r²SCAN+U gives CuFeO(PO₄) (Pnma, #62) an isochoric heat capacity (50 K) of 17.6 J/(mol K), an isochoric heat capacity (100 K) of 54.4 J/(mol K), an isochoric heat capacity (200 K) of 107.2 J/(mol K), an isochoric heat capacity (298 K) of 137.6 J/(mol K), an isochoric heat capacity (600 K) of 176.8 J/(mol K) and an isochoric heat capacity (1000 K) of 190.4 J/(mol K).